* Bi1 Se3 Sn1 (#148), +1.6% (0001) biaxial strain: rev-vdW-DF2 E_strain 3.234 meV/atom, ⟨σ∥⟩ (tension positive) 1.107 GPa
* Al1 Bi1 Ca2 O6 (#14): r²SCAN frequency of the strongest IR mode 406 cm⁻¹, integrated molar absorption coefficient of the strongest IR band 744 km/mol, total infrared intensity 8114 km/mol, highest polar LO phonon frequency 694 cm⁻¹
* KYO2 (R-3m), (10-14) surface, ending in O over KY: r²SCAN Δz of surface O (positive away from the slab center) -0.14 Å
* Ce1 Pd3 Rb2 S6 (#69): r²SCAN+rVV10 splitting of the top two valence bands 0.05 eV
* orthorhombic MoF6: r²SCAN+rVV10 energy above hull (E_hull) 0.0 meV/atom, atomization energy per atom 4.32 eV per atom, density 3.72 g/cm^3; vs expt.: density 3.393 g/cm³ (orthorhombic, 173.83 K)
* SAt2O6 (C2/c): r²SCAN+rVV10 energy above hull (E_hull) 0.0 meV/atom, density 6.06 g/cm^3, formation energy with SOC -0.851 eV per atom
* La1 N3 Ta1 (#12): r²SCAN shifted to the HSE06 gap refractive index n along [010] at λ = 589 nm 2.71, n at 589 nm along the indicatrix axis 42° from the crystallographic c axis 2.76, refractive index n at 25° from [100] (λ = 589 nm) 3.20
* LiSr2Fe2N3 (C2/c): r²SCAN 1D u_rms(Li) at 298 K 0.116 Å, 1D u_rms(Sr) at 298 K 0.084 Å, 1D u_rms(Fe) at 298 K 0.076 Å, 1D u_rms(N) at 298 K 0.090 Å
* Bi2 O6 W1 (#29): HSE06 lattice thermal conductivity κa at 300 K (Boltzmann transport, HSE06 hybrid functional) 2.19 W/m-K, HSE06 phonon thermal conductivity in the b direction at 300 K from Boltzmann transport theory 1.16 W/m-K, c-axis lattice thermal conductivity at 300 K from the Boltzmann transport equation with HSE06 2.44 W/m-K, phonon mean-free-path at a normalised accumulated thermal conductivity of 0.5 at 300 K (Peierls–Boltzmann equation, HSE06) 2.6 nm, directionally averaged lattice thermal conductivity κL of the isotopically pure crystal at 300 K from the HSE06 phonon BTE 1.93 W/m-K, 4ph share of the total scattering rate of heat-carrying phonons at 300 K (HSE06 phonon BTE) 11.5 %
* Ba2 Ca1 Cl2 O2 (#139): r²SCAN average volume per atom 22.6 Å³ per atom
* AlxGa1−xN (x = 0.625)/AlxGa1−xN (x = 0.875) interface on GaN(0001): HSE06+SOC CBO (Al0.875Ga0.125N relative to Al0.625Ga0.375N) 0.364 eV, computed band gap Eg of Al0.625Ga0.375N 4.31 eV, computed band gap Eg of Al0.875Ga0.125N 4.80 eV
* HfO2 (Pca21), Ta on Hf's site next to Zr on Hf's site: r²SCAN (remark: some electrons of Ta_Hf–Zr_Hf(-4) may be the host's own; some electrons of Ta_Hf(-4) may be the host's own) binding energy Eb for Ta_Hf′′′′ + Zr_Hf× → (Ta_Hf–Zr_Hf)′′′′ (positive = bound) 0.22 eV
* Ir2 Si1 (#225): HSEsol DOS within ~0.2 eV of EF 0.595 states/eV per atom, Fermi-surface average of vF 8.295 10⁵ m/s, VRH shear modulus G 53.15 GPa, VRH Young's modulus 150.5 GPa, VRH Poisson's ratio 0.415, speed of sound (longitudinal, polycrystalline) 4.802 km s⁻¹
* Al4 Ni15 Pt1 (#123): r²SCAN bulk modulus 205 GPa
* Co1 Ga2 Ni1 (#63): r²SCAN local magnetic moment on Co 1.12 μB, local magnetic moment on Ni 0.29 μB
* Ir1 Sc1 Si1 (#62): r²SCAN+SOC (remark: The undoped crystal's own electrons and holes change the coefficient by 10 μV/K or more up to 10²¹ per cm³ at 300 K, up to 10²¹ at 600 K and up to 10²¹ at 900 K, and the second set's often at heavier doping and lower temperature too. Those values, of which some even have their sign reversed, hang on the overlap, and on giving electrons and holes the same relaxation time. HSE06 gives these bands no gap) intrinsic Scc(300 K) 19 μV/K, intrinsic Scc(600 K) 36 μV/K, intrinsic Scc(900 K) 41 μV/K